Simulation summary

- C8H16Cl2S2Se [C2/c]: r2SCAN+rVV10 heat of formation -0.2 eV atom⁻¹
- Hf2NbAlC4 [Pmmm]: DFT-r2SCAN heat of formation -0.6 eV atom⁻¹
- chromium(III) oxychloride [Pmmn]: HSE06+D3 heat of formation -2.0 eV atom⁻¹ [measured: formation enthalpy -566.47 kJ/mol, or -1.957 eV/atom (298 K)]
- Cs2MgI3Cl [Immm]: DFT-PBEsol heat of formation -1.6 eV atom⁻¹